{"compound": "tetragonal Ag4RhCu", "space_group": "I422", "method": "MACE-MPA-0 (machine-learned potential)", "cell volume [Å³]": 207.5, "number of formula units Z": 2}
{"compound": "orthorhombic AuInPd2", "space_group": "Pmm2", "method": "PBEsol", "conventional cell volume (4 atoms) [Å³]": 65.81, "volume per atom [Å³]": 16.45}
{"compound": "orthorhombic IrPdGeSi", "space_group": "Pmn2_1", "method": "r2SCAN", "conventional cell volume [Å³]": 121.0, "number of atoms in the cell": 8}
{"compound": "cubic CsRbHgTe", "space_group": "F-43m", "method": "SCAN", "conventional cell volume [Å³]": 679.8, "number of atoms in the cell": 16}
{"compound": "tetragonal YRu2Cu2C", "space_group": "P4/mmm", "method": "HSE06", "cell volume V [Å³]": 86.24, "number of atoms in the cell": 6, "volume per atom [Å³]": 14.37}
{"compound": "monoclinic PbSnS2", "space_group": "C2/m", "method": "PBEsol", "unit cell volume (Z = 4) [Å³]": 394.1}
{"compound": "hexagonal Zr3O", "space_group": "P6_322", "method": "SevenNet-0 (machine-learned potential)", "unit cell volume [Å³]": 146.1, "number of formula units Z": 2, "volume per atom [Å³]": 18.27}
{"compound": "hexagonal Bi2Si3O9", "space_group": "P6_3/m", "method": "PBEsol", "unit-cell volume (28 atoms) [Å³]": 384.3}
{"compound": "cubic LiCo2Ge", "space_group": "Fm-3m", "method": "PET-OMat-S (machine-learned potential)", "conventional cell volume [Å³]": 176.3, "number of atoms in the cell": 16, "volume per atom [Å³]": 11.02}
{"compound": "SrCd6Ag4", "space_group": "P-6m2", "method": "PBEsol", "volume of the unit cell (11 atoms) [Å³]": 237.9, "volume per atom [Å³]": 21.63}
{"compound": "orthorhombic Zn5SSe3Te", "space_group": "Imm2", "method": "r2SCAN", "volume of the conventional unit cell [Å³]": 463.3, "number of formula units Z": 2, "volume per atom [Å³]": 23.17}
{"compound": "monoclinic LiFe3O5", "space_group": "P2_1", "method": "PBE", "unit cell volume [Å³]": 243.0, "number of atoms in the cell": 18}
{"compound": "tetragonal Y4FeAs4O", "space_group": "I4mm", "method": "r2SCAN+rVV10", "unit cell volume [Å³]": 881.2, "number of formula units Z": 4, "volume per atom [Å³]": 22.03}
{"compound": "K2NiF4-type Ca2SiO4", "space_group": "I4/mmm", "method": "PBEsol+D3", "conventional cell volume (Z = 2) [Å³]": 146.0}
{"compound": "orthorhombic CaLa2CuAl3Ge2", "space_group": "Amm2", "method": "PET-OMat-S (machine-learned potential)", "unit cell volume (18 atoms) [Å³]": 396.5, "volume per atom [Å³]": 22.03}
{"compound": "tetragonal Mn2Fe3Pt2Ni3", "space_group": "P4/mmm", "method": "PBEsol", "remark": "doubtful", "unit cell volume [Å³]": 121.7, "number of formula units Z": 1}